Sb2TeSe2 (#8) / r2SCAN with spin-orbit coupling / spin splitting at the valence edge in r2SCAN 46 meV / spin splitting at the conduction edge in r2SCAN 2 meV / Rashba coefficient of the conduction edge in r2SCAN 0.09 eV Å / share of the conduction edge's spins on one axis in r2SCAN 74 % / overall share of the conduction edge's spins on one axis in r2SCAN 74 %
CaPb2Br6 (#71) / r2SCAN with spin-orbit coupling / spin splitting at the valence edge in r2SCAN 0.000 meV / Rashba coefficient of the valence edge in r2SCAN 0.00 eV Å / spin splitting at the conduction edge in r2SCAN 0.000 meV / Rashba coefficient of the conduction edge in r2SCAN 0.00 eV Å / valley splitting of the valence edge in r2SCAN 0.000 meV
SrZnSnSe4 (#23) / r2SCAN with spin-orbit coupling / spin splitting at the valence edge in r2SCAN 1 meV / Rashba coefficient of the valence edge in r2SCAN 0.07 eV Å / share of the valence edge's spins on one axis in r2SCAN 90 % / overall share of the valence edge's spins on one axis in r2SCAN 64 % / spin splitting at the conduction edge in r2SCAN 0.000 meV
Ca2HgAsP (#36) / r2SCAN with spin-orbit coupling / spin splitting at the valence edge in r2SCAN 2 meV / Rashba coefficient of the valence edge in r2SCAN 0.23 eV Å / share of the valence edge's spins on one axis in r2SCAN 93 % / overall share of the valence edge's spins on one axis in r2SCAN 92 % / spin splitting at the conduction edge in r2SCAN 1 meV
KTlTe2 (#140) / r2SCAN with spin-orbit coupling / spin splitting at the valence edge in r2SCAN 0.000 meV / Rashba coefficient of the valence edge in r2SCAN 0.00 eV Å / spin splitting at the conduction edge in r2SCAN 0.000 meV / Rashba coefficient of the conduction edge in r2SCAN 0.00 eV Å / valley splitting of the valence edge in r2SCAN 0.000 meV